DFT results

PBE gives BiSi2NbO8 (I-4m2) a volume of the unit cell (24 atoms) of 284.8 Å³.
r2SCAN gives Eu2CdN2 (I4/mmm) a volume of the unit cell of 177.3 Å³ and a number of atoms in the cell of 10.
AM05 gives ZnHfN2 (P3m1) a volume of the unit cell of 47.29 Å³, a number of atoms in the cell of 4 and a volume per atom of 11.82 Å³.
SevenNet-0 (machine-learned potential) gives NbIrCo2 (Ama2) a volume of the unit cell of 211.6 Å³, a number of atoms in the cell of 16 and a volume per atom of 13.23 Å³.